First-principles data

tetragonal Ca$_2$TeF$_2$ (I4/mmm) by N12-SX => calculated lowest direct band-gap energy E$_{dir}$ 3.169 eV
orthorhombic AlInSr$_2$S$_5$(100) surface (Cmc2$_1$), terminated by AlInSr2S5 over AlInSr2S5 by r2SCAN => calculated E$_g$(surface) 2.05 eV
trigonal TiCoTeO$_6$ (P$\bar{3}$1c) by HSE06 => calculated min. direct gap 3.54 eV, calculated E$_{gap}$ with SO coupling 3.46 eV
tetragonal AlGaCoO$_4$ (P4$_1$22) by HSE06 => calculated band gap 4.04 eV
rhombohedral Sb$_{16}$S$_3$ (R$\bar{3}$m) by r2SCAN+rVV10 => DOS at the Fermi level (SOC included) 0.11 per eV per atom
trigonal Ag$_2$IrY$_3$(10$\bar{1}$0) surface (P$\bar{3}$m1), slab thickness = 12.8 Å by PBEsol => E$_{vac}$ − E$_F$ 3.36 eV
tetragonal BaNaClF$_2$ (P4mm) by HSE06 => calculated band gap 7.01 eV
C10H6Br4Cl2HgN2 (P-4b2) by r2SCAN+rVV10 => magnitude of the Br quadrupole coupling constant 584 MHz, highest zero-field quadrupole resonance frequency of the Br nuclei 292 MHz, main component V$_{zz}$ of the EFG tensor at Cl -8.36 ×10²¹ V/m², (V$_{xx}$ − V$_{yy}$)/V$_{zz}$ at the Cl site 0.35, magnitude of the Cl quadrupole coupling constant 16.5 MHz, highest zero-field quadrupole resonance frequency of the Cl nuclei 8.43 MHz
orthorhombic MnNa$_3$OS$_3$ (Cmc2$_1$) by r2SCAN => cell volume per atom 20.7 Å^3/atom
K2NaRbAg2Bi2 (Pm) by PBEsol => G$_{Hill}$ 8.49 GPa, aggregate Young's modulus Y (VRH) 22.00 GPa, ω$_{max}$(Γ) of the simulation cell 173.1 cm⁻¹, mixing energy relative to K$_3$RbAg$_2$Bi$_2$ and Na$_3$RbAg$_2$Bi$_2$ in the Pm structure 2.479 meV per atom, Poisson's ratio (Voigt–Reuss–Hill average) 0.296, longitudinal acoustic velocity (polycrystalline average) 2.406 km s⁻¹
tetragonal GaZnRuCo (I$\bar{4}$m2) by r2SCAN => L* (CIELAB colour) 79, CIELAB a* 2, b* (CIELAB color) 7, chroma in the CIE L*a*b* colour space 7
tetragonal BeCu$_2$GeS$_4$ (I$\bar{4}$2m), calculated at 600 K by r2SCAN => wavenumber below which modes carry 50% of the heat in a polycrystal with 100 nm grains 62 cm⁻¹, wavenumber below which modes carry 90% of the heat in a polycrystal with 100 nm grains 135 cm⁻¹
α-Si3N4 (P31c) by r2SCAN => average Bader volume of Si 3.1 Å^3, average Bader volume of N 15.9 Å^3
gold(100) on yttrium oxyorthogermanate (10$\bar{1}$) by r2SCAN+rVV10 with HSE06 band edges (remark: this method failed a lab check: a barrier's change between two metals on one substrate) => φ$_{Bn}$ 2.67 eV, φ$_{Bp}$ 3.19 eV
rhombohedral ordered Hg$_{0.5}$Zn$_{0.5}$S (R3m), temperature: 300, mass of: Hg, mass: 114.8 by Boltzmann equation in r2SCAN, with Hg's mass set to 114.8 => wave-like tunneling fraction of the lattice thermal conductivity at 300 K from the Boltzmann transport equation in r2SCAN with the mass of one element altered 6.20 %, 4-phonon to total scattering rate ratio τ$_{4ph}$⁻¹/τ$_{tot}$⁻¹ for heat-carrying modes with one element's mass rescaled (phonon BTE, r2SCAN, 300 K) 34.1 %, phonon mean free path at 50% cumulative lattice thermal conductivity at 300 K (BTE, r2SCAN, one element's mass changed) 9.5 nm, BTE-calculated LTC along the a axis at 300 K using r2SCAN with one element assigned a different mass 2.05 W/(m K), phonon thermal conductivity along the b axis at T = 300 K from r²SCAN Boltzmann transport calculations with the mass of one atomic species modified 2.05 W/(m K), κ$_L$ along c at 300 K (r2SCAN BTE, mass of one atomic species changed) 1.46 W/(m K)
tetragonal CuCo$_2$Sc$_5$ (I4/mcm) by r2SCAN => resistivity × MFP, worst axis 23.8 ×10⁻¹⁶ Ω m², transport spin polarisation 19 %
monoclinic ReCs$_2$ClF$_6$ (C2/m) by r2SCAN => valence band effective density of states N$_v$ at 300 K 1.4e+21 per cm³, ΔE to next VB (same spin) 0.00 eV, energy spacing ΔE between the α- and β-spin valence-band tops 0.33 eV
Ba2YScO5 (Cmc21) by r2SCAN => main component V$_{zz}$ of the EFG tensor at Y 10.0 ×10²¹ V/m², (V$_{xx}$ − V$_{yy}$)/V$_{zz}$ at the Y site 0.31, main component V$_{zz}$ of the EFG tensor at Sc 1.18 ×10²¹ V/m², (V$_{xx}$ − V$_{yy}$)/V$_{zz}$ at the Sc site 0.29, magnitude of the Sc quadrupole coupling constant 6.27 MHz, highest zero-field quadrupole resonance frequency of the Sc nuclei 1.33 MHz
C9H8Br2O3 (P21) by r2SCAN+rVV10 shifted to the HSE06 gap => static refractive index n(0) 1.80, ion-clamped dielectric constant 3.22, real refractive index (589 nm) 1.85, long-wavelength birefringence 0.326, birefringence Δn at 589 nm 0.390, V$_d$ 20
SrTeS₃ (P2₁2₁2₁) by r2SCAN+rVV10 => elastic tensor component C$_{44}$ 27.3 GPa, elastic tensor component C$_{55}$ 23.0 GPa, elastic tensor component C$_{66}$ 26.8 GPa
trigonal Sr$_3$Al$_3$Si$_2$VO$_{14}$ (P321) by PBEsol (remark: doubtful) => hole conductivity effective mass (directional harmonic mean) 3.371 m₀
zinc tin phosphide (101) covered by copper indium diselenide (101), coincidence cell 2 by r2SCAN+rVV10 => interface separation work (W$_{sep}$) 1.13 J/m^2, smallest atom-to-atom distance between the two slabs 2.17 Å, interface dipole -0.01 eV
monoclinic Bi$_2$AuPtBa (P2$_1$/m) by r2SCAN+rVV10 => resistivity × MFP, worst axis 48.2 ×10⁻¹⁶ Ω m²
silver(III) oxide (010) on a lithium iodide (110) substrate by r2SCAN+rVV10 with HSE06 band edges => valence band offset ΔE$_v$ (positive if lower in LiI) -0.54 eV, conduction band offset ΔE$_c$ (positive if lower in LiI) -3.80 eV